Within r2SCAN, Nd₂Cu(SO₄)₂(TeO₃)₂ in P-1 (T/K = 300) is found to have a ρc_v of 2.09 MJ/(m³ K). Within r²SCAN+U, CsFeF₃ in C2/c (T/K = 300) is found to have a ρc_v of 2.31 MJ/(m³ K).